Q: What does Boltzmann equation in r²SCAN give for chalcopyrite BeSiAs₂?
A: The r2SCAN coherence fraction κ_C/(κ_P + κ_C) at 300 K is 0.36 %, the anisotropy factor κ_lat(max)/κ_lat(min) at T = 300 K from the BTE with the r2SCAN meta-GGA is 1.01, the smallest eigenvalue of the κ_L tensor at 300 K (r2SCAN-BTE) is 122.68 W/(m K), the mean fractional phonon linewidth ⟨Γ/ω⟩ at T = 300 K from r²SCAN is 0.2 % and the isotropic average of the lattice thermal conductivity tensor at 300 K (Boltzmann transport, r2SCAN meta-GGA) is 123.29 W/(m K).